DFT results

KF, Schottky pair, rock-salt | RPA+ on HSE06's orbitals | formation energy with the defects far apart and fully ionised 2.60 eV
Ge3Si13 in P1 | r²SCAN | VB1–VB2 splitting 0.00 eV
tetragonal scheelite BiO4V | GW (G₀W₀@r2SCAN) | calculated direct band gap 3.57 eV | quasiparticle renormalization factor Z at the VBM 0.75 | quasiparticle weight at the conduction band minimum 0.73 | calculated band gap with SOC 3.36 eV | calculated smallest direct gap including spin–orbit coupling (SOC) 3.43 eV
MgS2Sb2Se2 in C2/m | MPB, on r2SCAN with the gap of HSE06 | smallest distance between the centers of two waveguides for 1310 nm light 1083 nm
OSeSrZn in Cmc2_1 | r²SCAN (remark: signs depend on the cell's orientation) | piezoelectric matrix element e15 (stress-charge form) -0.30 C/m² | piezoelectric matrix element e24 (stress-charge form) -0.32 C/m² | piezoelectric matrix element e31 (stress-charge form) -0.09 C/m² | piezoelectric matrix element e32 (stress-charge form) -0.24 C/m² | piezoelectric matrix element e33 (stress-charge form) 0.00 C/m²
NiSc0.5Al0.5 in Pm-3m, chemically disordered alloy | r²SCAN | alloy mixing energy E_mix 24.5 meV atom⁻¹ | interaction parameter of mixing Ω_mix 0.196 eV per shared site | crystal density 5.76 g cm⁻³ | volume expansion relative to Vegard's rule 0.6 %
Bi2O10Te2W in C2/c, Pb_Bi center | r2SCAN+rVV10 with HSE06 band edges (remark: further charges may be stable) | 0–0 transition energy for electron capture starting from charge state 0 3.06 eV | lattice relaxation energy for electron capture by the 0 charge state 0.71 eV | average vibrational quantum for electron capture by a centre of charge 0 59 meV | lower bound on the Huang–Rhys factor S for electron capture in charge state 0 12.0 | classical energy barrier to non-radiative electron capture by the defect in charge state 0 1.96 eV | luminescence peak if a centre of charge 0 captures an electron radiatively 2.36 eV
ScRu2GaC in Cmcm | r²SCAN | orbital-resolved DOS at EF for Sc 3d (eV⁻¹ per Sc atom) 0.33 | orbital-resolved DOS at EF for Ru 4d (eV⁻¹ per Ru atom) 0.62 | orbital-resolved DOS at EF for Ga 4s (eV⁻¹ per Ga atom) 0.035 | orbital-resolved DOS at EF for Ga 4p (eV⁻¹ per Ga atom) 0.19 | orbital-resolved DOS at EF for C 2p (eV⁻¹ per C atom) 0.15
Ca6Ga2O in P21/c | r²SCAN | net spin moment 0.22 Bohr magnetons per atom
O3Rb2Sn2 in R-3m | r²SCAN | ab-plane hole mass 0.24 m₀ | c-axis hole mass mh,c 0.37 m₀
RhTi2Zn in P4/mmm | r²SCAN | unscreened Drude plasma energy 4.37 eV | minimum unscreened plasma energy over polarizations 3.93 eV | lowest volume plasmon energy Ep 6.76 eV | localised surface plasmon Q factor (−ε1/ε2) for 633 nm light 0.27 | opaque-surface solar absorptance α_sol 42 % | visible light transmission (VLT) through a 10 nm film 28 %
Ruddlesden-Popper Sr2TiO4 in I4/mmm, Fe substituting for Ti, 1 in 5 | GGA-PBEsol | total spin magnetic moment of the cell 2 μB | maximum site-projected spin moment 1.673 μB
K3SbSe3 in P2_13 | r2SCAN+rVV10 | calculated direct band gap 2.65 eV | calculated band gap with SOC 2.53 eV
Mg2AlNbO6 in R3 | GGA-PBEsol (remark: doubtful) | average electron effective mass 3.33 m₀
Bi2Nb2O9Sr in Cmc2_1 | PBEsol, harmonic, on the crystal relaxed again in that | highest zone-center phonon frequency with LO-TO splitting 870 1/cm
Tb10B2Br15 in P-1 | r2SCAN+rVV10 (remark: metallic, and in good metals electrons carry most of the heat) | bulk-to-shear modulus ratio 1.57 | longitudinal sound velocity 3.13 km/s | sound velocity vT (shear mode) 1.84 km/s | vm 2.03 km/s | characteristic Debye temperature Θ 200 K | theoretical minimum κL 0.41 W m⁻¹ K⁻¹